Simulation summary

Formula	Space group	Method	Result
VMgCl6	R-3	r2SCAN	volume of the unit cell (hexagonal axes) 523.3 Å³; number of formula units Z 3; volume per atom 21.81 Å³
Al3BN2As2	P3m1	rMS-RPBEl	volume of the unit cell (Z = 1) 114.4 Å³
Ti3NbSi4	Pmmm	PBEsol	volume of the unit cell 116.5 Å³; number of formula units Z 1
NiTc7	P-3m1	r2SCAN	volume of the unit cell (16 atoms) 220.0 Å³
AlGaZnRu	F-43m	r2SCAN+D3(BJ)-ATM	volume of the unit cell (Z = 4) 220.0 Å³; volume per atom 13.75 Å³
SnSiGe2	Pmm2	PET-MAD-S 1.6 (machine-learned potential)	volume of the unit cell 100.3 Å³; number of formula units Z 1; volume per atom 25.07 Å³
AuCs2	P-3m1	r2SCAN+rVV10	volume of the unit cell 194.8 Å³; number of formula units Z 1
zirconium germanate	Cmmm	rSCAN	volume of the unit cell (Z = 2) 133.6 Å³
Pb2GeSiO8	I-4	r2SCAN	volume of the unit cell 262.9 Å³; number of formula units Z 2; volume per atom 10.95 Å³
ZnCdO2	P4/mmm	RPBE	volume of the unit cell 49.84 Å³; number of formula units Z 1
PtPd3CoFe5	Pmm2	EAM (force field)	volume of the unit cell 128.9 Å³; number of formula units Z 1; volume per atom 12.89 Å³
Sc3LaAs4	Cmmm	PBEsol	volume of the unit cell 352.8 Å³; number of formula units Z 2
InNi4Zr	F-43m	PBEsol	volume of the unit cell (Z = 4) 318.5 Å³
FeO	I4/mmm	r2SCAN+U	volume of the unit cell (Z = 2) 41.52 Å³
rutile niobium dioxide	-	PET-OMAD-S (machine-learned potential)	volume of the unit cell 70.04 Å³; number of atoms in the cell 6
holmium diboride	P6/mmm	revPBE+D3	volume of the unit cell (Z = 1) 34.59 Å³
AlGa2Ni3	P2_12_12_1	r2SCAN	volume of the unit cell 290.9 Å³; number of formula units Z 4; volume per atom 12.12 Å³
InRu4Sc5	P4/mmm	r2SCAN+SOC	volume of the unit cell (10 atoms) 175.4 Å³
CaMn3O6	R3	r2SCAN	volume of the unit cell (hexagonal axes, Z = 3) 320.1 Å³
Al3Pt2Ru	P2/m	r2SCAN	volume of the unit cell (Z = 1) 83.08 Å³; volume per atom 13.85 Å³
YGa2	Fd-3m	MACE-MPA-0 (machine-learned potential)	volume of the unit cell 468.9 Å³; number of atoms in the cell 24; volume per atom 19.54 Å³
Sn4Nb	P4/mmm	r2SCAN	volume of the unit cell 128.9 Å³; number of formula units Z 1
ZnCu2PdTi	P2_1/m	r2SCAN	volume of the unit cell (Z = 2) 134.7 Å³
PbInScCl6	P312	PBEsol	volume of the unit cell (Z = 1) 275.8 Å³